Simulation summary

Task: estimate the r2SCAN result for palladium (Pd) (R-3m).
Answer: energy above the ground-state hull 19 meV per atom, cohesive energy 4.08 eV atom⁻¹, electronic DOS g(EF) 1.28 per eV per atom, band value of the electronic specific heat coefficient 3.01 mJ/(mol K²) and density ρ 11.78 g/cm3
Experiment gives Pd (Fm-3m) a cohesive energy of 376.6 kJ/mol (enthalpy of atomisation), a Sommerfeld coefficient of 9.42 mJ/(mol K²) (low-temperature calorimetry) and a density of 11.9 g/cm³ (288 to 293 K).

Task: estimate the r2SCAN result for Rh2Ir (Immm).
Answer: lowest optical phonon frequency at Γ (imaginary shown as negative) 138.9 cm-1, orientation-averaged linear thermal expansion coefficient αL(300 K) 7.405 ppm/°C, heat-capacity-weighted average of the mode Grüneisen parameters at room temperature 2.410, molar heat capacity at constant pressure and 300 K 74.25 J/(mol K) and S_298.15 98.07 J/(mol K)

Task: estimate the r2SCAN result for BaSrNi4Sn2 (P-6m2).
Answer: energy above the ground-state hull 102 meV per atom, cohesive energy 3.93 eV atom⁻¹, electronic DOS g(EF) 0.66 per eV per atom, band value of the electronic specific heat coefficient 12.56 mJ/(mol K²), density ρ 6.46 g/cm3 and formation enthalpy with spin-orbit coupling -0.309 eV atom⁻¹

Q: What does r2SCAN give for Pt6Cu5Sn (Cmmm)?
A: The energy above the ground-state hull is 0.0 meV per atom, the cohesive energy is 5.00 eV atom⁻¹, the electronic DOS g(EF) is 0.42 per eV per atom, the band value of the electronic specific heat coefficient is 11.9 mJ/(mol K²), the density ρ is 15.77 g/cm3 and the formation enthalpy with spin-orbit coupling is -0.240 eV atom⁻¹.

Task: estimate the r2SCAN result for GeSiON2 (P21).
Answer: heat capacity at 50 K and constant volume 6.5 J/(mol K), heat capacity at 100 K and constant volume 24.5 J/(mol K), heat capacity at 200 K and constant volume 54.5 J/(mol K), heat capacity at 298 K and constant volume 75.5 J/(mol K), heat capacity at 600 K and constant volume 106.0 J/(mol K) and heat capacity at 1000 K and constant volume 117.0 J/(mol K)

Q: What does r2SCAN give for Ba3ZnIn3 (C2/m)?
A: The energy above the ground-state hull is 40 meV per atom, the cohesive energy is 2.60 eV atom⁻¹, the electronic DOS g(EF) is 0.52 per eV per atom, the band value of the electronic specific heat coefficient is 8.61 mJ/(mol K²) and the density ρ is 5.40 g/cm3.

Task: estimate the PBEsol+DMFT result for Ni6SiGa (P4/mmm).
Answer: Sommerfeld constant 31.288 mJ/(mol K²)

Q: What does r2SCAN+rVV10 give for Ba2GeTe2S2 (P21/m)?
A: The S_vib(50 K) is 53.9 J/(mol K), the S_vib(100 K) is 126.0 J/(mol K), the S_vib(200 K) is 224.7 J/(mol K), the S_vib(298 K) is 289.1 J/(mol K), the S_vib(600 K) is 407.4 J/(mol K) and the S_vib(1000 K) is 496.3 J/(mol K).

Task: estimate the r2SCAN result for Mg4IrPdSi2 (P-6m2).
Answer: V(300 K) 17.03 A^3/atom, theoretical density at a temperature of 300 K 5.51 g/cm3, bulk modulus without zero-point or thermal effects 97 GPa, volumetric elastic modulus at 0 K 95 GPa, volumetric elastic modulus at room temperature 92 GPa and isobaric heat capacity at room temperature 183.2 J/(mol K)

Task: estimate the r2SCAN result for ScHfTaO6 (P42nm).
Answer: heat capacity at 50 K and constant volume 24.3 J/(mol K), heat capacity at 100 K and constant volume 66.6 J/(mol K), heat capacity at 200 K and constant volume 134.1 J/(mol K), heat capacity at 298 K and constant volume 170.1 J/(mol K), heat capacity at 600 K and constant volume 207.9 J/(mol K) and heat capacity at 1000 K and constant volume 217.8 J/(mol K)

Task: estimate the r2SCAN result for V4Mo3Ru (P4/mmm).
Answer: energy above the ground-state hull 0.0 meV per atom, cohesive energy 5.47 eV atom⁻¹, electronic DOS g(EF) 0.51 per eV per atom, band value of the electronic specific heat coefficient 9.52 mJ/(mol K²) and density ρ 8.77 g/cm3

Q: What does r2SCAN give for BaZnPF (P4/nmm)?
A: The S_vib(50 K) is 14.0 J/(mol K), the S_vib(100 K) is 44.8 J/(mol K), the S_vib(200 K) is 96.8 J/(mol K), the S_vib(298 K) is 132.4 J/(mol K), the S_vib(600 K) is 199.6 J/(mol K) and the S_vib(1000 K) is 250.0 J/(mol K).